At the PBEsol level, ordered MgS0.25Se0.75 [P3m1] shows a volume of the unit cell of 201.6 Å³, a number of atoms in the cell of 8 and a volume per atom of 25.19 Å³. According to SevenNet-0 (machine-learned potential), IrNi3Si8 [Cmmm] has a conventional cell volume (24 atoms) of 333.9 Å³. At the LDA level, AlK2H5 [P4/mmm] shows a unit-cell volume of 113.5 Å³, a number of formula units Z of 1 and a volume per atom of 14.19 Å³. At the MACE-MPA-0 (machine-learned potential) level, SnSe2O6 [Pa-3] shows a volume of the conventional unit cell of 591.0 Å³ and a number of atoms in the cell of 36. According to r2SCAN, Zr3Cu4P2 [P-62m] has a cell volume (9 atoms) of 134.0 Å³ and a volume per atom of 14.89 Å³. According to r2SCAN+U, MnBaTeO6 [P312] has a conventional cell volume (Z = 1) of 131.9 Å³. According to PBE+D3(BJ), ScB7P8 [P-6m2] has a conventional cell volume (Z = 1) of 253.0 Å³. According to PBEsol, ordered Hf0.5Zr0.5O2 [Cmmm] has a unit cell volume of 151.2 Å³ and a number of atoms in the cell of 12. According to PBEsol, Ge2BiSbSe5 [Cm] has a conventional cell volume (18 atoms) of 467.7 Å³. At the PBEsol level, NiCoFe2 [P4/mmm] shows a volume of the conventional unit cell (Z = 1) of 43.88 Å³. At the MACE-MPA-0+D3(BJ) (machine-learned potential) level, InSb3STe5 [Pm] shows a volume of the unit cell of 300.0 Å³ and a number of atoms in the cell of 10. At the r2SCAN+rVV10 level, LaK3P6 [R-3c] shows a volume of the unit cell (hexagonal axes, 60 atoms) of 1597 Å³. According to r2SCAN+rVV10, Ge2As2Se5 [P-3m1] has a unit cell volume of 202.9 Å³ and a number of atoms in the cell of 9. According to HISS, Ga4AuCuLa6 [I4/mmm] has a cell volume V (Z = 2) of 644.7 Å³ and a volume per atom of 26.86 Å³. At the revPBE+D3(BJ) level, chalcopyrite copper gallium diselenide shows a unit-cell volume of 345.6 Å³ and a number of formula units Z of 4. According to PBE, MgTe3 [P-421m] has a unit-cell volume (Z = 2) of 285.9 Å³ and a volume per atom of 35.73 Å³. At the optPBE-vdW level, MgAlAsO [Pca21] shows a unit-cell volume of 274.2 Å³ and a number of formula units Z of 4. According to PET-OMat-S (machine-learned potential), Sc3AuGa2 [P4/mmm] has a volume of the unit cell of 115.6 Å³ and a number of formula units Z of 1. At the r2SCAN level, ordered AlP0.75Sb0.25 [Amm2] shows a unit cell volume (16 atoms) of 360.6 Å³. According to r2SCAN, Be2FeTi [Fm-3m] has a cell volume (16 atoms) of 174.6 Å³. At the r2SCAN level, Bi2CaO6 [P-31m] shows a cell volume of 133.4 Å³ and a number of formula units Z of 1. According to PBE+D3(BJ), ordered ZrSe0.5Te1.5 [P-3m1] has a unit cell volume of 336.0 Å³ and a number of atoms in the cell of 12. According to r2SCAN+rVV10, V2O5 [Pnma] has a cell volume V (28 atoms) of 346.6 Å³. At the PET-OMAD-S (machine-learned potential) level, Sn4Ag3Au [P2/m] shows a volume of the conventional unit cell (Z = 1) of 179.9 Å³.